formula & space group & theory & result \\
\hline
K$_3$GaSb$_2$ & Ibam, orthorhombic & r2SCAN+rVV10 & mean Bader effective charge Q$_B$ of K 0.75 e; mean Bader effective charge Q$_B$ of Ga 0.26 e; mean Bader effective charge Q$_B$ of Sb -1.25 e \\
LaCu$_9$Al$_2$ & I4$_1$/amd, tetragonal & DFT (r2SCAN) & mean Bader effective charge Q$_B$ of La 1.57 e; mean Bader effective charge Q$_B$ of Cu -0.51 e; mean Bader effective charge Q$_B$ of Al 1.53 e \\